Task: estimate the PET-OMat-S (machine-learned potential) result for K₂FeRuS₆ (#160).
Answer: unit cell volume (hexagonal axes, Z = 3) 706.4 Å³ and volume per atom 23.55 Å³

Task: estimate the r2SCAN result for MgTi₃Fe₄ (#166) (remark: doubtful).
Answer: unit cell volume (hexagonal axes, Z = 3) 341.0 Å³

Task: estimate the PBEsol result for MgSnO₂ (#11).
Answer: unit cell volume 127.1 Å³ and number of formula units Z 2

Task: estimate the MACE-MPA-0 (machine-learned potential) result for L12 Fe₃Pt.
Answer: unit cell volume (4 atoms) 52.34 Å³

Q: What does SevenNet-l3i5 (machine-learned potential) give for GdScCu₄ (#51)?
A: The unit cell volume (Z = 2) is 203.5 Å³ and the volume per atom is 16.96 Å³.

Task: estimate the PET-OMat-S (machine-learned potential) result for PtAu₂Zn (#35).
Answer: unit cell volume 130.6 Å³, number of atoms in the cell 8 and volume per atom 16.32 Å³

Q: What does HSE06 give for BiCuOTe (#129)?
A: The unit cell volume is 155.6 Å³ and the number of atoms in the cell is 8.

Task: estimate the SevenNet-l3i5 (machine-learned potential) result for PtPdSi (#216).
Answer: unit cell volume 188.2 Å³ and number of atoms in the cell 12

Q: What does r2SCAN give for Zr2Ir (I4/mcm)?
A: The unit cell volume (12 atoms) is 244.3 Å³.

Task: estimate the PET-MAD-S 1.6 (machine-learned potential) result for Hf2Au4Cd3 (P-3m1).
Answer: unit cell volume (Z = 1) 171.8 Å³

Q: What does r2SCAN give for NaNb₃O₆ (#71)?
A: The unit cell volume is 477.6 Å³ and the number of atoms in the cell is 40.

Q: What does r2SCAN give for LaY₂Sn (#63)?
A: The unit cell volume is 524.2 Å³ and the number of formula units Z is 4.

Q: What does LDA give for FeSi-type CrSi?
A: The unit cell volume (Z = 4) is 92.70 Å³.

Q: What does r2SCAN+U+rVV10 give for KCoMnCl₆ (#1)?
A: The unit cell volume (Z = 1) is 232.1 Å³.

Task: estimate the r2SCAN result for TbNi₄Cd (#216).
Answer: unit cell volume (24 atoms) 338.2 Å³ and volume per atom 14.09 Å³

Task: estimate the r2SCAN result for A-type Lu₂O₃ (#164).
Answer: unit cell volume 63.40 Å³, number of atoms in the cell 5 and volume per atom 12.68 Å³